{"compound": "LiPdGaF6", "space_group": "P-31c", "method": "r2SCAN", "constant-volume heat capacity (Cv, 50 K) [J/(mol K)]": 27.9, "constant-volume heat capacity (Cv, 100 K) [J/(mol K)]": 81.0, "constant-volume heat capacity (Cv, 200 K) [J/(mol K)]": 153.9, "constant-volume heat capacity (Cv, 298 K) [J/(mol K)]": 186.3, "constant-volume heat capacity (Cv, 600 K) [J/(mol K)]": 213.3, "constant-volume heat capacity (Cv, 1000 K) [J/(mol K)]": 220.5}
{"compound": "MgZnSe2", "space_group": "Cm", "method": "r²SCAN+rVV10", "constant-volume heat capacity (Cv, 50 K) [J/(mol K)]": 30.8, "constant-volume heat capacity (Cv, 100 K) [J/(mol K)]": 60.8, "constant-volume heat capacity (Cv, 200 K) [J/(mol K)]": 85.6, "constant-volume heat capacity (Cv, 298 K) [J/(mol K)]": 92.8, "constant-volume heat capacity (Cv, 600 K) [J/(mol K)]": 98.0, "constant-volume heat capacity (Cv, 1000 K) [J/(mol K)]": 99.2}
{"compound": "BaVF6", "space_group": "P-1, #2", "method": "r²SCAN+U", "constant-volume heat capacity (Cv, 50 K) [J/(mol K)]": 46.4, "constant-volume heat capacity (Cv, 100 K) [J/(mol K)]": 94.4, "constant-volume heat capacity (Cv, 200 K) [J/(mol K)]": 144.8, "constant-volume heat capacity (Cv, 298 K) [J/(mol K)]": 168.0, "constant-volume heat capacity (Cv, 600 K) [J/(mol K)]": 190.4, "constant-volume heat capacity (Cv, 1000 K) [J/(mol K)]": 196.0}
{"compound": "WC-type niobium nitride (NbN)", "measured": "NbN (phase not stated): heat capacity = 38.99 J/(mol K) (298.15 K)", "method": "r2SCAN", "constant-volume heat capacity (Cv, 50 K) [J/(mol K)]": 1.4, "constant-volume heat capacity (Cv, 100 K) [J/(mol K)]": 9.6, "constant-volume heat capacity (Cv, 200 K) [J/(mol K)]": 26.6, "constant-volume heat capacity (Cv, 298 K) [J/(mol K)]": 36.2, "constant-volume heat capacity (Cv, 600 K) [J/(mol K)]": 45.8, "constant-volume heat capacity (Cv, 1000 K) [J/(mol K)]": 48.4}